First-principles data

When In3Pd2Mg (P-4m2) is calculated with r²SCAN, the E_f is -0.5 eV/atom.
We ran r²SCAN on SnNi4Lu (F-43m) and found that its 5d-projected local density of states at the Fermi level per eV per lutetium atom is 0.27, its 4f-projected local density of states at the Fermi level per eV per lutetium atom is 0.008, its 3d-projected local density of states at the Fermi level per eV per nickel atom is 0.66, its 5s-projected local density of states at the Fermi level per eV per tin atom is 0.036 and its 5p-projected local density of states at the Fermi level per eV per tin atom is 0.52.
We ran r²SCAN+U+rVV10 shifted to the HSE06 gap on C3H7MnNO6 (Pna21) and found that its direct absorption edge (α = 1 μm⁻¹) is 5.00 eV, its computed excess of the optical onset over the energy gap is 0.08 eV, its direct absorption edge (α = 10 μm⁻¹) is 6.63 eV, its α_dir(589 nm) is 0.00 per μm and its ideal solar cell efficiency for a 0.5 μm thick absorber with direct absorption only is 0.0 %.
We ran r²SCAN on YScMg2 (Fm-3m) and found that its bulk modulus of elasticity is 47.2 GPa.